Computed values

| Compound | Space group | Theory | Orientationally averaged electronic relative permittivity εr,∞ | Long-wavelength index of refraction (isotropic average) |
|---|---|---|---|---|
| Pb2AlTaO6 | Pmm2, no. 25 | DFT-PBEsol | 6.700 | 2.588 |